r2SCAN+U gives MnInO3 [#2] a C11 of 287 GPa, a C12 of 142 GPa, a C13 of 115 GPa, a C22 of 249 GPa, a C23 of 112 GPa and a C33 of 242 GPa.

MACE-MPA-0 (machine-learned potential) gives Ti6MoCu [#139] a volume per atom of 15.9 A^3/atom.

PBEsol+SOC gives Rh2Cu3 [#166] a density of states within about 0.2 eV of the Fermi energy of 0.868 states/eV per atom.

r2SCAN with HSE06 band edges gives Ag vacancy in La3AgSiS7 [P63] a (2+/1+) level relative to the valence band maximum of 0.16 eV, a (2+/1+) level's depth below the conduction band minimum of 2.64 eV, a (1+/0) level relative to the valence band maximum of 0.57 eV, a (1+/0) level's depth below the conduction band minimum of 2.22 eV, a (0/1-) level relative to the valence band maximum of 0.86 eV and a (0/1-) level's depth below the conduction band minimum of 1.94 eV.

r2SCAN+rVV10 with HSE06 band edges predicts that Mo on the Te site (Mo_Te) in 3R-MoTe2 (site 3a at 0 0 0.42, in the growth that favours it most) (remark: further charges may be stable) has a formation energy for EF in the middle of the band gap of 3.92 eV.

r2SCAN with HSE06 band edges gives largely disordered Al3Ru on amorphous Al2O3 with 7 O/nm² between them (remark: a learned potential made the glass; doubtful) a φBp of 4.804 eV.

r2SCAN+rVV10 and r2SCAN predicts that AsOF3 [P1] has a longitudinal e_max of 0.47 C/m2 and a largest electromechanical coupling k_t² of 6.6 %.

r2SCAN+rVV10 shifted to the HSE06 gap gives C7H9Br4NTi [#41] a direct absorption onset at α = 1 μm⁻¹ of 3.32 eV, a calculated E_onset − Eg of 0.03 eV, a direct absorption onset at α = 10 μm⁻¹ of 3.37 eV, a 589 nm absorption coefficient due to k-conserving transitions of 0.00 per μm and a photovoltaic efficiency limit of a 0.5 μm film from direct optical transitions of 2.2 %.

DFT (r2SCAN) gives Rh2Zn13 [P-1] an E_f of -0.20 eV atom⁻¹.

DFT (r2SCAN) gives Cu6SnGe [#25] an average net Bader charge per Cu atom of -0.02 e, an average net Bader charge per Sn atom of 0.24 e and an average net Bader charge per Ge atom of -0.12 e.

r2SCAN+D4 gives Bi3Po2Te2 [R-3m] a plasma frequency maximized over polarization directions of 4.58 eV, a ρλ product of 21.5 10⁻¹⁶ Ω m², a best-axis resistivity scaling figure of merit ρ0 × λ of 18.7 10⁻¹⁶ Ω m² and a resistivity times electron mean free path along the axis where the product is largest of 30.5 10⁻¹⁶ Ω m².

DFT (r2SCAN) predicts that Zr4CoCu [#65] has a wavenumber of the lowest-lying optical phonon at the Brillouin zone centre (negative if imaginary) of 73.52 1/cm.

r2SCAN shifted to the HSE06 gap predicts that CeEr3S6 [#11] (remark: 4f levels left out) has a calculated E_onset − Eg of 0.06 eV, a direct absorption onset at α = 10 μm⁻¹ of 4.01 eV, a 589 nm absorption coefficient due to k-conserving transitions of 0.96 per μm and a photovoltaic efficiency limit of a 0.5 μm film from direct optical transitions of 16.5 %.

r2SCAN shifted to the HSE06 gap predicts that Ba2Cu2F7 [P-1] has a calculated E_onset − Eg of 0.01 eV, a direct absorption onset at α = 10 μm⁻¹ of 0.74 eV and a 589 nm absorption coefficient due to k-conserving transitions of 0.025 per μm.

r2SCAN+rVV10 predicts that Pa6P2Te3S [C2/m] has an absorption cross section per unit volume of a small sphere in water from 400 to 700 nm of 14 μm²/μm³ and an absorption cross section per unit volume of a small sphere in water from 700 to 1350 nm of 9.5 μm²/μm³.

DFT (r2SCAN) predicts that Zn3Pb2S4Se [I-4m2] has a volume per atom of 25.2 A^3/atom.

DFT (r2SCAN) predicts that GaAl3SbAs3 [#160] has a wavenumber of the lowest-lying optical phonon at the Brillouin zone centre (negative if imaginary) of 48.05 1/cm.

G0W0+BSE predicts that AlB2N3 [#36] (at 4 GPa) has an exciton binding energy (lowest direct state) of 0.491 eV and an index of refraction n at a wavelength of 589 nm accounting for electron-hole attraction of 2.147.

r2SCAN+rVV10 shifted to the HSE06 gap predicts that C16H12ClNO2S [#9] has a calculated E_onset − Eg of 0.13 eV, a direct absorption onset at α = 10 μm⁻¹ of 2.29 eV, a 589 nm absorption coefficient due to k-conserving transitions of 0.00 per μm and a photovoltaic efficiency limit of a 0.5 μm film from direct optical transitions of 12.6 %.

hybrid DFT (HSE06) gives C14H24FeKN8 [#87] a calculated band-gap energy of 3.13 eV.

DFT (r2SCAN) predicts that ZrCoP [P63/mmc] has a colour parameter L* of 71, a colour parameter a* of 3, a b* value of 6 and a C*ab of 6.

r2SCAN+rVV10 gives BaYAgTe2Se [Cmcm] (at 300 K) a third-order anharmonic force in classically sampled thermal configurations as a percent of the harmonic force of 21, a percent of heat-carrying phonon scattering due to four-phonon processes of 9 and a wave-like tunneling share of κL in percent of 7.

r2SCAN+rVV10 gives amorphous Si14Ge5Se81 (remark: a learned potential made the glass) a density of 3.857 g/cm³, a Young's modulus of 12.105 GPa, an average CN of 2.380, an average bond length of 2.330 Å and a formation energy E_f of -0.170 eV atom⁻¹.

DFT (r2SCAN) predicts that BiTi2TaO8 [#12] has a conduction-band effective mass of 2.70 m₀.

DFT (r2SCAN) gives Ca2CuIrO6 [#14] a net spin moment of 0.00 μ_B/atom.

r2SCAN with HSE06 band edges gives a Ho vacancy defect (Vac_Ho) in TbHo3S6 [#11] (site 2e at 0.16 0.25 0.58) (remark: 4f levels left out) a (1+/1-) level relative to the valence band maximum of 0.82 eV, a (1+/1-) level's depth below the conduction band minimum of 1.08 eV, a (1-/3-) level relative to the valence band maximum of 1.07 eV and a (1-/3-) level's depth below the conduction band minimum of 0.83 eV.

DFT (PBEsol) gives Ti2WB2 [#127] a wavenumber of the lowest-lying optical phonon at the Brillouin zone centre (negative if imaginary) of 148.0 1/cm, an ab-plane electron-phonon resistivity at room temperature of 16.60 μΩ-cm, a c-axis electron-phonon resistivity at room temperature of 6.934 μΩ-cm, a total EPC strength λ of 0.318 and an electron mean free path (EMFP) at room temperature of 9.241 nm.

r2SCAN+U gives TiNbO4 [P21/c] (remark: has imaginary modes) a most negative phonon frequency of -86 1/cm.

r2SCAN+rVV10 predicts that CdSe6Br2 [#12] has a mh at 25° to the (001) plane normal of 2.1 m₀, a mh* (∥ b) of 3.0 m₀ and a m*h (2° off [10−1]) of 4.9 m₀.

r2SCAN+rVV10 with HSE06 band edges predicts that In(101) on HfO2(210) (polar orthorhombic hafnia type) has a φBn of 2.12 eV.

DFT (r2SCAN) gives SrMg2Pt [#63] a rigidity modulus of 22.4 GPa, a Young's modulus of 57.3 GPa, a Poisson coefficient of 0.28, a density of 5.52 g/cm³, a bulk modulus of elasticity of 42.7 GPa and a universal anisotropic index of 0.25.

r2SCAN with HSE06 band edges predicts that a Ni-for-Zn substitution (Ni_Zn) in Ca5ZnO6 [#12] has a no. of unpaired e⁻ (charge +2) of 0.00, a no. of unpaired e⁻ (charge +1) of 1, a no. of unpaired e⁻ (charge 0) of 2, a no. of unpaired e⁻ (charge -1) of 1 and a no. of unpaired e⁻ (charge -2) of 0.00.